Computed values

According to DFT-HSE06, cubic ScNi<sub>2</sub>Cd in Fm-3m has a unit cell volume of 241.9 Å³ and a number of atoms in the cell of 16.
At the DFT-PBEsol level, rh-indium oxide shows a unit-cell volume (hexagonal axes, 30 atoms) of 383.7 Å³ and a volume per atom of 12.79 Å³.
At the DFT-HSE06 level, tetragonal In<sub>3</sub>Ga<sub>2</sub>P<sub>4</sub>As in I-4m2 shows a unit cell volume (20 atoms) of 479.9 Å³.
At the DFT-r2SCAN level, fluorite CdF2 in Fm-3m shows a unit cell volume of 157.8 Å³ and a number of atoms in the cell of 12.
According to DFT-r2SCAN, triclinic Gd<sub>16</sub>MnSi<sub>7</sub>O<sub>40</sub> in P1 has a unit cell volume of 835.2 Å³, a number of atoms in the cell of 64 and a volume per atom of 13.05 Å³.
According to TPSS, SrMgZnAl2 in Imm2 has a unit cell volume (10 atoms) of 224.7 Å³.
According to r²SCAN+rVV10, monoclinic ZrSbAs in C2/m has a cell volume of 525.1 Å³ and a number of formula units Z of 8.
At the DFT (LDA) level, AlSb in F-43m shows a volume of the conventional unit cell (8 atoms) of 227.0 Å³.
According to DFT-r2SCAN, stannite Cu<sub>2</sub>HgSiTe<sub>4</sub> has a volume of the unit cell (Z = 2) of 448.1 Å³.
According to SOGGA11, tetragonal Sc<sub>3</sub>ZrAu<sub>2</sub> in P4/mmm has a cell volume V (6 atoms) of 128.6 Å³.
At the PET-OMat-S (machine-learned potential) level, orthorhombic TiCoSi in Pnma shows a unit-cell volume (Z = 4) of 156.5 Å³.
According to DFT-PBEsol, rhombohedral PbCdTe<sub>2</sub> in R-3m has a unit cell volume (hexagonal axes) of 361.1 Å³ and a number of formula units Z of 3.
According to vdW-DF, CsRbLi2I4 in Imm2 has a volume of the conventional unit cell of 678.2 Å³, a number of formula units Z of 2 and a volume per atom of 42.39 Å³.
At the SCAN+rVV10 level, tetragonal Sr<sub>4</sub>PBiO in I4mm shows a cell volume V (Z = 2) of 406.8 Å³ and a volume per atom of 29.06 Å³.
According to DFT-r2SCAN, FeScO3 in Pnma has a volume of the unit cell of 204.6 Å³ and a number of atoms in the cell of 20.
At the DFT-PBEsol level, cubic cadmium selenide in F-43m shows a conventional cell volume of 225.9 Å³ and a number of atoms in the cell of 8.